formula & space group & case & method & remark & result & observed \\
\hline
hexagonal Ba1 Cu1 Pd1 & P$\bar{6}$m2 & - & r2SCAN & - & intraband plasma frequency 4.19 eV; rms band velocity at the Fermi level 6.81 ×10⁵ m/s; resistivity–mean free path product (ρλ) 19.3 ×10⁻¹⁶ Ω m²; minimum plasma energy ħω_p 2.91 eV; largest principal value of ω$_p$ 4.70 eV; figure of merit ρλ along the optimal transport axis 15.0 ×10⁻¹⁶ Ω m² & - \\
monoclinic C1 N3 Nb2 Ta2 & Cm & -3% uniaxial strain along [100] & r2SCAN & - & cell length a 11.86 Å; lattice parameter b 3.016 Å; unit-cell edge length c 5.185 Å; volumetric mass density 11.79 g/cc; mean NN distance 2.163 Å; shortest Ta nearest-neighbour distance 2.149 Å & - \\
cubic Mg6 O8 Sn1 & Fm$\bar{3}$m & tin-on-magnesium antisite (SnMg), in the growth that favours it most & r²SCAN with HSE06 band edges & further charges may be stable; The perfect crystal gains by a distortion that a defect or a carrier set off in another calculation, so it is probably unstable at 0 K, and these numbers are for the undistorted form & formation energy (charge +2, Fermi level at VBM) -4.70 eV; formation energy (charge 0, Fermi level at VBM) 3.26 eV & - \\
orthorhombic Y$_4$C$_5$ (110)/monoclinic SrGeO$_3$ (10$\bar{1}$) interface & - & - & r²SCAN+rVV10 & - & shortest nearest-neighbor distance across the interface 2.25 Å; dipole-induced potential shift at the interface 0.46 eV & - \\
monoclinic Al1 Lu2 Nb1 O7 & Cm & +1.6% biaxial strain in the (001) plane, other dimensions held & r2SCAN & doubtful & m$_e$* 2.75 m0 & - \\
brownmillerite Sr$_2$In$_2$O$_5$ & - & interstitial indium (In$_\text{i}$), in the growth that favours it most & r²SCAN with HSE06 band edges & - & formation energy (charge +3, Fermi level at VBM) -2.49 eV; formation energy (charge +1, Fermi level at VBM) 0.88 eV; formation energy (charge 0, Fermi level at VBM) 3.16 eV & - \\
orthorhombic Gd1 N4 Nb1 Si1 & Cmcm & - & r2SCAN & - & mean atomic volume 11.0 Å^3/atom & - \\
monoclinic Ag1 In1 S1 Te1 & Cc & vacancy on the silver sublattice (VAg) & r²SCAN+rVV10 with HSE06 band edges & - & trap level E$_t$ − E$_v$ (0/-1) 0.04 eV; trap depth E$_c$ − E$_t$ (0/-1) 1.11 eV & - \\
MgCu2In & P63/mmc & - & r2SCAN & - & σ$_{abs}$/V for a small spherical nanoparticle in water at λ = 400–700 nm 15 μm²/μm³; σ$_{abs}$/V for a small spherical nanoparticle in water at λ = 700–1350 nm 4.6 μm²/μm³ & - \\
tetragonal Al2 As4 Si1 Zn1 & I$\bar{4}$ & - & r²SCAN+rVV10 & - & calculated band gap 1.42 eV & - \\
monoclinic As1 I1 Se1 & P2$_1$/c & - & r²SCAN+rVV10 & - & elastic stiffness constant C$_{44}$ 17.6 GPa; elastic stiffness constant C$_{55}$ 7.4 GPa; elastic stiffness constant C$_{66}$ 5.5 GPa; elastic stiffness constant C$_{15}$ 2.8 GPa; elastic stiffness constant C$_{25}$ -0.8 GPa; elastic stiffness constant C$_{35}$ 5.5 GPa & - \\
LaY3S6 & P21/m & at 600 K & r2SCAN & - & phonon frequency below which 50% of the heat is carried for a grain size of 100 nm 58 cm^-1; phonon frequency below which 90% of the heat is carried for a grain size of 100 nm 134 cm^-1 & - \\
monoclinic Cl6 K3 Na2 Tl1 & C2/m & - & r²SCAN+rVV10 & - & mean Bader charge on potassium atoms 0.84 e; mean Bader charge on sodium atoms 0.89 e; mean Bader charge on thallium atoms 0.70 e; mean Bader charge on chlorine atoms -0.84 e & - \\
monoclinic Cr1 Rb1 S4 Sn1 & Pm & - & r²SCAN+rVV10 & - & m$_e$* 0.69 m0 & - \\
triclinic F2 Mg3 O10 S6 Si4 W3 & P1 & - & r²SCAN+rVV10 & - & net magnetic moment μ 0.00 μB per atom & - \\
Gd3CuGeS7 & P63 & - & r2SCAN & - & energy above the convex hull 0.0 meV per atom; E$_{coh}$ 5.04 eV atom⁻¹; volumetric mass density 5.53 g/cc & density = 5.6055 g/cm³ (hexagonal, calculated from X-ray cell) \\
monoclinic N6 Zn1 & C2 & at 6 GPa & r2SCAN & - & m$_e$* 0.90 m0 & - \\
trigonal Hf1 O6 Sr1 Te1 & P$\bar{3}$1c & n-type conduction & r²SCAN with spin–orbit coupling & - & thermopower at 300 K for a doping level of 1e+18 cm⁻³ -454 uV/K; thermopower at 300 K for a doping level of 1e+19 cm⁻³ -261 uV/K; thermopower at 300 K for a doping level of 1e+20 cm⁻³ -103 uV/K; thermopower at 300 K for a doping level of 1e+21 cm⁻³ -33 uV/K & - \\
orthorhombic barium monogermanide & Cmcm & - & r²SCAN with spin–orbit coupling & The undoped crystal's own electrons and holes change the coefficient by 10 μV/K or more up to 10²⁰ per cm³ at 300 K, up to 10²¹ at 600 K and up to 10²¹ at 900 K, and the second set's often at heavier doping and lower temperature too. Those values, of which some even have their sign reversed, hang on the overlap, and on giving electrons and holes the same relaxation time. r2SCAN can close a real gap. HSE06 gives these bands no gap & intrinsic Seebeck coefficient along the c axis at 300 K -4 uV/K; intrinsic Seebeck coefficient along the c axis at 600 K -5 uV/K; intrinsic Seebeck coefficient along the c axis at 900 K -8 uV/K & - \\
GaAs$_{0.0625}$P$_{0.375}$Sb$_{0.5625}$/InP, (110) orientation, at the in-plane lattice constant of InP & - & - & HSE06 with spin–orbit coupling & - & electron barrier from GaAs$_{0.0625}$P$_{0.375}$Sb$_{0.5625}$ into InP -0.299 eV; hole barrier from GaAs$_{0.0625}$P$_{0.375}$Sb$_{0.5625}$ into InP 0.792 eV; calculated band gap of GaAs$_{0.0625}$P$_{0.375}$Sb$_{0.5625}$ 0.892 eV; calculated band gap of InP 1.384 eV & - \\
monoclinic Ag1 F4 In1 & P2$_1$/c & - & r²SCAN with spin–orbit coupling & The undoped crystal's own electrons and holes change the coefficient by 10 μV/K or more up to 10¹⁸ per cm³ at 900 K, and the second set's often at heavier doping and lower temperature too. Those values hang on the gap, and on giving electrons and holes the same relaxation time. r2SCAN usually makes a gap too narrow. HSE06 gives these bands a gap of 2.61 eV; The holes are so heavy that they may hop rather than move in bands, which the calculation assumes & intrinsic Seebeck coefficient at 900 K -608 uV/K & - \\
monoclinic Ce1 Ge1 Se4 Tl2 & P2/m & - & r²SCAN+rVV10 & - & DOS effective mass m$_d$* of the conduction band 19 m0; effective density of states in the conduction band at 300 K 2.1e+21 cm⁻³; energy of the next conduction band above the lowest one 0.00 eV; m$_h$* 0.60 m0; m$_h$* (DOS) 1.5 m0; effective valence band density of states (300 K) 4.6e+19 cm⁻³ & - \\
amorphous Al$_{19.3}$Ti$_{11}$La$_{7.6}$O$_{62.2}$ & - & - & r2SCAN & a learned potential made the glass & total dielectric constant (electronic + ionic) 16.270 & - \\
hexagonal Ir3 Ni2 Sr1 & P6/mmm & - & r2SCAN & - & shear modulus μ 86.5 GPa; E 226 GPa; Poisson coefficient 0.31; volumetric mass density 13.4 g/cc; modulus of hydrostatic compression 195 GPa; universal anisotropy index A^U 0.06 & - \\
orthorhombic Cd1 Ce1 Rb1 Se3 & Cmcm & - & r²SCAN+rVV10 & - & energy above the convex hull 8 meV per atom; E$_{coh}$ 4.01 eV atom⁻¹; volumetric mass density 5.11 g/cc & - \\
monoclinic As1 Ge2 P3 Zn2 & C2 & germanium-on-zinc antisite (GeZn), in the growth that favours it most & r²SCAN with HSE06 band edges & - & formation energy for E$_F$ in the middle of the band gap 1.56 eV & - \\
amorphous LaAlO$_3$ & - & arsenic at the oxygen position (AsO), mean over sites, Fermi level at the valence band's top, against black As and O2 molecules & r2SCAN & the same calculation in HSE06 failed its lab check; a learned potential made the glass & formation energy of the +1 charge state 3.57 eV; formation energy of the 0 charge state 5.96 eV; formation energy of the -1 charge state 8.10 eV & - \\
monoclinic As3 K5 Sn1 & P2$_1$/c & - & r²SCAN+rVV10 & - & mean Bader charge on potassium atoms 0.74 e; mean Bader charge on tin atoms 0.63 e; mean Bader charge on arsenic atoms -1.44 e & - \\
tetragonal Ag1 Cu5 Pd2 & I4/mmm & - & r2SCAN & - & ε′(633 nm) -10; imaginary part of the dielectric function at 633 nm 16 & - \\
monoclinic Ag1 Au1 Se4 & P2/c & at 600 K & r2SCAN & - & phonon thermal conductivity in the a direction inside one 100 nm grain 0.62 W/(m·K); lattice thermal conductivity along the b axis within a single 100 nm grain 0.32 W/(m·K); lattice thermal conductivity along the c axis within a single 100 nm grain 0.81 W/(m·K) & - \\
monoclinic H4 K1 N2 Rb1 & Pm & - & r²SCAN+rVV10 & - & energy above the convex hull 6 meV per atom; E$_{coh}$ 3.02 eV atom⁻¹; volumetric mass density 2.37 g/cc & - \\
cubic Cu3 La1 O4 & Pm$\bar{3}$n & at 4 GPa & r²SCAN+D3(BJ)-ATM & - & mean atomic volume 11.5 Å^3/atom & - \\